[GGA-PBEsol] HfSi3C4 (P3m1): volume of the unit cell = 93.07 Å³, number of atoms in the cell = 8
[r2SCAN meta-GGA] CaV2O6 (Pmn21): unit-cell volume = 242.3 Å³, number of atoms in the cell = 18